Crystal  Symmetry  Functional  Superconducting transition temperature for μ* = 0.10 without 4f moments [K]  Superconducting transition temperature for μ* = 0.16 without 4f moments [K]
Al2Zn2Pr  I4/mmm, #139  r2SCAN  0.00  0.00